First-principles data

Q: What does HSE06 + SOC give for chalcopyrite BeSiAs2?
A: The undoped Seebeck coefficient (900 K) is -59 μV/K.

Q: What does r2SCAN+rVV10 give for Sr6TeSe2S3 (C2/m, monoclinic)?
A: The elastic constant (C46) is -5.8 GPa.

Task: estimate the HSE06 + SOC result for holes in NaTa3N5 (Cmcm).
Answer: Seebeck coefficient at 900 K (doping 1e+18 per cm³) 9 μV/K, Seebeck coefficient at 900 K (doping 1e+19 per cm³) 9 μV/K, Seebeck coefficient at 900 K (doping 1e+20 per cm³) 8 μV/K and Seebeck coefficient at 900 K (doping 1e+21 per cm³) 1 μV/K

Q: What does r2SCAN give for GdK3F6 (P21/c, monoclinic)?
A: The highest phonon frequency is 461 cm-1.

Task: estimate the r2SCAN+rVV10 result for R-3c Zr3O(10-11) on Pbca ZnAs(001) (remark: this method failed a lab check: work of separation).
Answer: work of separation 2.60 J/m²

Q: What does r2SCAN+rVV10 give for Ag3InTiS4 (P-43m)?
A: The formation energy is -0.58 eV per atom.

Task: estimate the r2SCAN with HSE06 band edges result for Fe(Zn) in ordered Hg0.5Zn0.5S (Cm, monoclinic) (Wyckoff position 2a (0.49, 0, 0.48)) (remark: further charges may be stable).
Answer: transition level above valence band (+1/0) 0.94 eV and transition level below conduction band (+1/0) 0.58 eV

Q: What does r2SCAN give for CoAsTe (P213)?
A: The theoretical least direct gap is 0.73 eV and the theoretical band gap with spin-orbit coupling is 0.54 eV.